At the HSE06 level, a phosphorus dopant on a sulfur site in alpha′-Ga2S3 [Cc] (site 4a at 0.36 0.41 0.12) shows a transition level ε(0/+1) measured from the VBM of 0.29 eV, a transition level ε(0/+1) measured down from the CBM of 2.65 eV, a transition level ε(-1/0) measured from the VBM of 0.82 eV and a transition level ε(-1/0) measured down from the CBM of 2.13 eV. At the r²SCAN with HSE06 band edges level, a fluorine dopant on a selenium site in tetragonal CuGa2AsSe2 [I-4m2] shows a transition level ε(-1/+1) measured from the VBM of 0.76 eV and a transition level ε(-1/+1) measured down from the CBM of 0.12 eV. According to HSE06, hydrogen at an interstitial site in calcite-type MgCO3 has a transition level ε(-1/+1) measured from the VBM of 3.95 eV and a transition level ε(-1/+1) measured down from the CBM of 3.22 eV. At the HSE06 level, O vacancy in α-cristobalite GeO2 [P41212] shows a transition level ε(0/+2) measured from the VBM of 1.82 eV and a transition level ε(0/+2) measured down from the CBM of 3.62 eV. According to HSE06, Hg vacancy in Mg3HgTe4 [P-43m] has a transition level ε(-2/-1) measured from the VBM of 0.86 eV and a transition level ε(-2/-1) measured down from the CBM of 1.12 eV. At the HSE06 level, a missing phosphorus atom in orthorhombic Sr3AlP3 [Cmce] (site 16g at 0.16 0.2 0.62) (remark: further charges may be stable) shows a transition level ε(+2/+3) measured from the VBM of 0.23 eV, a transition level ε(+2/+3) measured down from the CBM of 1.57 eV, a transition level ε(+1/+2) measured from the VBM of 0.71 eV and a transition level ε(+1/+2) measured down from the CBM of 1.08 eV. At the r²SCAN+rVV10 with HSE06 band edges level, a missing cadmium atom in monoclinic CuCdAlTe3 [Cm] shows a transition level ε(-1/0) measured from the VBM of 0.11 eV, a transition level ε(-1/0) measured down from the CBM of 1.41 eV, a transition level ε(-2/-1) measured from the VBM of 0.55 eV and a transition level ε(-2/-1) measured down from the CBM of 0.96 eV. According to DD-RSH-CAM, the hafnium self-interstitial in tetragonal Ba2HfO4 [I4/mmm] has a transition level ε(+2/+4) measured from the VBM of 4.80 eV, a transition level ε(+2/+4) measured down from the CBM of 1.29 eV, a transition level ε(+1/+2) measured from the VBM of 5.71 eV and a transition level ε(+1/+2) measured down from the CBM of 0.38 eV. At the DD-RSH-CAM level, Sb on Sn's site in CdSnAsP [I212121] shows a transition level ε(0/+1) measured from the VBM of 0.78 eV and a transition level ε(0/+1) measured down from the CBM of 0.00 eV. At the DD-RSH-CAM level, the aluminum self-interstitial in MgAl2O4 spinel (remark: further charges may be stable) shows a transition level ε(0/+1) measured from the VBM of 9.21 eV and a transition level ε(0/+1) measured down from the CBM of 0.09 eV. At the HSE06 level, Zr on Ti's site in Pb5ZrTi4O15 [Cmm2] (site 4e at 0 0.3 0.45) shows a transition level ε(0/+2) measured from the VBM of 0.05 eV and a transition level ε(0/+2) measured down from the CBM of 3.16 eV. According to r²SCAN with HSE06 band edges, Ge on B's site in Cd2B2O5 [P-1] (site 2i at 0.33 0.33 0.66) has a transition level ε(-1/+1) measured from the VBM of 3.08 eV and a transition level ε(-1/+1) measured down from the CBM of 1.28 eV. According to r²SCAN with HSE06 band edges, a nitrogen dopant on a sulfur site in orthorhombic AgBiSCl2 [Cmcm] has a transition level ε(-1/0) measured from the VBM of 0.64 eV and a transition level ε(-1/0) measured down from the CBM of 1.32 eV. According to r²SCAN with HSE06 band edges, a carbon dopant on an arsenic site in tetragonal AgGa3As2Se2 [P-4m2] has a transition level ε(-1/0) measured from the VBM of 0.05 eV and a transition level ε(-1/0) measured down from the CBM of 0.89 eV. At the r²SCAN with HSE06 band edges level, a magnesium dopant on an yttrium site in monoclinic YCuTeS [P2_1/c] shows a transition level ε(-1/0) measured from the VBM of 0.01 eV and a transition level ε(-1/0) measured down from the CBM of 1.12 eV. At the r²SCAN+rVV10 with HSE06 band edges level, a missing rubidium atom in monoclinic Rb2TbScTe4 [P2/m] (site 1a at 0 0 0) (remark: further charges may be stable; 4f levels left out) shows a transition level ε(-1/0) measured from the VBM of 0.08 eV and a transition level ε(-1/0) measured down from the CBM of 1.64 eV. At the r²SCAN with HSE06 band edges level, a terbium dopant on a cadmium site in orthorhombic MgCd2S3 [Imm2] (remark: 4f levels left out) shows a transition level ε(0/+1) measured from the VBM of 2.73 eV and a transition level ε(0/+1) measured down from the CBM of 0.05 eV. At the HSE06 level, Mg on La's site in La2CuGaSe5 [Cmc21] (site 4a at 0 0.12 0) shows a transition level ε(-1/0) measured from the VBM of 0.03 eV and a transition level ε(-1/0) measured down from the CBM of 1.37 eV. According to HSE06, the oxygen self-interstitial in monoclinic LuBiO3 [C2/c] has a transition level ε(0/+2) measured from the VBM of 0.85 eV, a transition level ε(0/+2) measured down from the CBM of 3.25 eV, a transition level ε(-2/0) measured from the VBM of 1.92 eV and a transition level ε(-2/0) measured down from the CBM of 2.18 eV. At the r2SCAN level, a pair made of a fluorine dopant on an oxygen site and a tin dopant on an indium site in monoclinic InGaZnO4 [P2/m] (an ordered alloy) (remark: at or just beyond a band edge in HSE06) shows a transition level ε(0/+2) measured from the VBM of 2.23 eV. According to DD-RSH-CAM, hydrogen at an interstitial site in orthorhombic Cu2MoO4 [Fddd] has a transition level ε(0/+1) measured from the VBM of 1.31 eV, a transition level ε(0/+1) measured down from the CBM of 2.23 eV, a transition level ε(-1/0) measured from the VBM of 2.66 eV and a transition level ε(-1/0) measured down from the CBM of 0.89 eV. At the DD-RSH-CAM level, a missing oxygen atom in trigonal SrSnTeO6 [P312] (remark: further charges may be stable) shows a transition level ε(+1/+2) measured from the VBM of 3.55 eV, a transition level ε(+1/+2) measured down from the CBM of 3.09 eV, a transition level ε(0/+1) measured from the VBM of 3.91 eV and a transition level ε(0/+1) measured down from the CBM of 2.73 eV. According to r2SCAN, a pair made of a carbon dopant on a nitrogen site and a missing nitrogen atom in β-Si3N4 has a transition level ε(0/+2) measured from the VBM of 0.47 eV, a transition level ε(-1/0) measured from the VBM of 2.85 eV, a transition level ε(-2/-1) measured from the VBM of 3.20 eV and a transition level ε(-3/-2) measured from the VBM of 4.90 eV. According to HSE06, interstitial H in Al4SiC4 [P63mc] has a transition level ε(-1/+1) measured from the VBM of 1.22 eV and a transition level ε(-1/+1) measured down from the CBM of 0.72 eV. At the DD-RSH-CAM level, a missing oxygen atom in foordite SnNb2O6 (site 8f at 0.07 0.08 0.59) (remark: further charges may be stable) shows a transition level ε(+1/+2) measured from the VBM of 1.83 eV, a transition level ε(+1/+2) measured down from the CBM of 1.00 eV, a transition level ε(0/+1) measured from the VBM of 2.22 eV and a transition level ε(0/+1) measured down from the CBM of 0.61 eV. At the HSE06 level, W on Hf's site in amorphous HfAl2O5 (mean over sites) (remark: this method failed its lab check; a learned potential made the glass) shows a transition level ε(+1/+2) measured from the VBM of 2.58 eV, a transition level ε(+1/+2) measured down from the CBM of 3.15 eV, a transition level ε(0/+1) measured from the VBM of 3.52 eV, a transition level ε(0/+1) measured down from the CBM of 2.21 eV, a transition level ε(-1/0) measured from the VBM of 4.63 eV and a transition level ε(-1/0) measured down from the CBM of 1.10 eV. At the r²SCAN with HSE06 band edges level, Ni on Zr's site in Sr2Zr3O8 [C2/m] (site 4h at 0 0.26 0.5) (remark: further charges may be stable) shows a transition level ε(+2/+3) measured from the VBM of 0.45 eV, a transition level ε(+2/+3) measured down from the CBM of 5.06 eV, a transition level ε(0/+2) measured from the VBM of 0.91 eV, a transition level ε(0/+2) measured down from the CBM of 4.59 eV, a transition level ε(-1/0) measured from the VBM of 2.16 eV and a transition level ε(-1/0) measured down from the CBM of 3.34 eV. At the r²SCAN with HSE06 band edges level, a missing zinc atom in orthorhombic CdZn4Se4S [Imm2] (site 4d at 0 0.2 0.02) (remark: further charges may be stable) shows a transition level ε(-2/-1) measured from the VBM of 1.07 eV and a transition level ε(-2/-1) measured down from the CBM of 1.23 eV. At the r²SCAN+rVV10 with HSE06 band edges level, a sulfur dopant on a chlorine site in monoclinic NbSeCl3 [P2/c] (site 4g at 0.25 0.05 0.8) shows a transition level ε(-1/0) measured from the VBM of 0.95 eV and a transition level ε(-1/0) measured down from the CBM of 0.86 eV. At the HSE06 level, a missing nitrogen atom in triclinic SrWON2 [P1] (site 1a at 0.26 0.71 0.74) (remark: further charges may be stable) shows a transition level ε(+1/+3) measured from the VBM of 1.04 eV, a transition level ε(+1/+3) measured down from the CBM of 0.37 eV, a transition level ε(0/+1) measured from the VBM of 1.41 eV and a transition level ε(0/+1) measured down from the CBM of 0.00 eV. At the r²SCAN with HSE06 band edges level, a nitrogen dopant on a selenium site in orthorhombic Cu3PSe2S2 [Pmn2_1] (site 2a at 0 0.14 0.61) shows a transition level ε(-1/0) measured from the VBM of 0.06 eV and a transition level ε(-1/0) measured down from the CBM of 1.51 eV. At the DD-RSH-CAM level, O vacancy in cubic BaSnO3 [Pm-3m] (remark: further charges may be stable) shows a transition level ε(+1/+2) measured from the VBM of 3.26 eV, a transition level ε(+1/+2) measured down from the CBM of 0.44 eV, a transition level ε(0/+1) measured from the VBM of 3.38 eV and a transition level ε(0/+1) measured down from the CBM of 0.33 eV.